First-principles data

Formula, Symmetry, Method, Result
WTi3CN, Amm2, DFT (r2SCAN), unit cell volume (Z = 2) 150.0 Å³
LaZrZn7, R-3m, DFT (r2SCAN), unit cell volume (hexagonal axes) 936.4 Å³; number of formula units Z 6
SnGeC5Si, "I-4, No. 82", DFT-PBEsol, unit-cell volume (Z = 2) 169.2 Å³
CB4Cl6O, "R3m, No. 160", SevenNet-0+D3(BJ) (machine-learned potential), "volume of the conventional unit cell (hexagonal axes, Z = 3) 770.4 Å³"
MgSbS2Br, "C2/m, No. 12", rev-vdW-DF2, cell volume V (Z = 4) 466.4 Å³
Li2TaNbO6, R3, MACE-MPA-0 (machine-learned potential), unit cell volume (hexagonal axes) 329.3 Å³; number of formula units Z 3
MgHg2Cd2S5, "Imm2, No. 44", hybrid DFT (HSE06), cell volume 501.6 Å³; number of formula units Z 2
HfZrP2I2, "Pm, No. 6", r2SCAN+D3(BJ)-ATM, unit-cell volume 167.4 Å³; number of formula units Z 1